r2SCAN run on triclinic Ba₃Bi₂O₆ [P1̄, #2] finished: shear modulus G = 20.0 GPa, Young modulus = 51.1 GPa, Poisson's ratio σ = 0.28, density = 6.66 g cm⁻³, bulk modulus −V(∂P/∂V) = 37.4 GPa, elastic anisotropy index Aᵁ = 1.0
HSE06 run on Sr2LaRhO6 [P21/c] finished: calculated VBM–CBM gap = 1.13 eV
r2SCAN run on monoclinic Ca₂HfTaN₄ [P2/m, #10] finished: first-neighbor distance r(Ta–N) = 2.16 Å, first-neighbor distance r(Hf–N) = 2.22 Å, first-neighbor distance r(Ca–N) = 2.42 Å
mBEEF run on MgCdS2 [R3m], -1.5% biaxial strain in the (0001) plane finished: atomic volume = 23.7 A^3/atom
HSE06 run on triclinic C₈H₆N₂O₅W [P1̄, #2] finished: calculated VBM–CBM gap = 3.61 eV
HSE06 with spin–orbit coupling run on X2-Y2SiO5 [C2/c], holes finished: Seebeck coefficient α for a doping density of 1e+18/cm³ at 300 K = 717 μV K⁻¹, Seebeck coefficient α for a doping density of 1e+19/cm³ at 300 K = 519 μV K⁻¹, Seebeck coefficient α for a doping density of 1e+20/cm³ at 300 K = 320 μV K⁻¹, Seebeck coefficient α for a doping density of 1e+21/cm³ at 300 K = 121 μV K⁻¹
r2SCAN run on tetragonal Co₃RhSi₂ [P4/mmm, #123] finished: density = 8.16 g cm⁻³, energy relative to the most stable decomposition products = 147 meV per atom, cohesive energy = 5.13 eV per atom, Fermi-level density of states = 0.65 per eV per atom
MS1 run on A15 Ta₃Au finished: calculated VBM–CBM gap = 0.00 eV; vs measured: band gap = 0 eV (A15, a metal, no gap)
PBEsol run on hexagonal CoCN₂ [P6₃/mmc, #194], neutral antisite nitrogen on the carbon sublattice, 32-atom simulation cell finished: density of states N(E) averaged over approximately EF ± 0.4 eV = 0.415 states/eV per atom
HSE06 run on tetragonal Co₂RhAl₃ [P4/mmm, #123] (remark: without LO-TO splitting) finished: top zone-centre optical mode = 406 cm-1
r2SCAN run on orthorhombic Pu [Fddd, #70], (010) slab, 9.7 Å slab finished: surface formation energy = 2.10 J m-2
r2SCAN+rVV10 run on tetragonal K₂ZrI₂Cl₄ [I4/mmm, #139] finished: E_above_hull = 34 meV per atom, cohesive energy = 3.74 eV per atom, density = 3.23 g cm⁻³, ΔHf (incl. SOC) = -1.960 eV per atom